Calculated properties

| formula | symmetry | case | theory | remark | result |
|---|---|---|---|---|---|
| Ba3Nb2O8 (01-12) deposited on MnSe (100) | - | - | r2SCAN+rVV10 | - | work of separation 0.77 J/m²; shortest distance across 2.09 Å; interface dipole -1.98 eV |
| Cs3PmBi2Te6 | C2/m | - | r2SCAN+rVV10 | - | volume 41 Å³/atom |
| Mg(NO3)3 | Cc | - | HSE | - | calculated least direct gap 0.27 eV |
| cation-ordered rocksalt Li3NbO4 | - | N_O, Wyckoff 8c, x = 0.11, y = 0.11, z = 0.11, in the chemical potential limit that most favors the defect | r2SCAN with HSE06 band edges | further charges may be stable | formation energy with Fermi level in mid gap 1.66 eV |
| beta-V2O5 | - | uniaxially strained by -1.2% along [100] | r2SCAN+D3(BJ) | - | lowest optical phonon at the zone centre (negative if imaginary) 102.9 cm⁻¹ |
| triclinic LiHAlPO5 | P-1 | V_Al^× (site 2 of 2), 36-atom simulation cell | r²SCAN | - | net spin moment of the cell 3 μB |
| orthorhombic CaNiPt | Imma | - | r²SCAN | - | width of hyperbolic range 0.00 eV; mean interband ε2 from 800 to 2500 nm 38 |
| monoclinic SrSc2F8 | C2/m | Sr_Sc | r2SCAN with HSE06 band edges | further charges may be stable | unpaired electrons (charge 0) 1; unpaired electrons (charge -1) 0.00 |